Calculated properties

Q: What does r²SCAN+rVV10 give for AsP (P21/m)?
A: The single-crystal elastic constant C46 is -2.2 GPa.

Task: estimate the r²SCAN result for LaYAuSi3 (Fmmm).
Answer: single-crystal elastic constant C44 54.0 GPa, single-crystal elastic constant C55 71.3 GPa and single-crystal elastic constant C66 64.9 GPa

Task: estimate the r²SCAN result for Cu2MnPd3 (P-3m1, no. 164).
Answer: single-crystal elastic constant C11 266 GPa, single-crystal elastic constant C12 123 GPa, single-crystal elastic constant C13 96.0 GPa, single-crystal elastic constant C33 295 GPa, single-crystal elastic constant C44 44.4 GPa and single-crystal elastic constant C14 -37.0 GPa

Q: What does r²SCAN give for Cu2In3Sr3 (C2/m, no. 12)?
A: The single-crystal elastic constant C44 is 24.3 GPa, the single-crystal elastic constant C55 is 12.8 GPa, the single-crystal elastic constant C66 is 34.6 GPa, the single-crystal elastic constant C15 is 1.5 GPa, the single-crystal elastic constant C25 is -0.4 GPa and the single-crystal elastic constant C35 is -2.0 GPa.